DFT results

## half-Heusler MnPtSn in F$\bar{4}$3m, cubic
PBEsol+DMFT at 600 K with a fixed double counting results
magnetic ions' share of the states at the poorer edge of the gap by DMFT, taken as 0 if there is no gap or a wide band sets it: 0.00 %
mean lasting moment of the Mn atoms by DMFT: 3.90 μB